Computed values

According to r2SCAN, K2IrCl4F2 [C2/m] has a net magnetic moment of 1.00 μB per formula unit.

At the r2SCAN+rVV10 level, Cs2PaCl6 [Fm-3m, no. 225] shows a net moment of 1.00 μB/formula unit.

At the PBE level, La2CCl2 [P-3m1, no. 164] shows a total spin moment per formula unit of 0.00 μB.

According to WC, CoCrO4 [Cmcm] (remark: other calculations of this phase find no net moment) has a net magnetic moment of 0.70 μB per formula unit.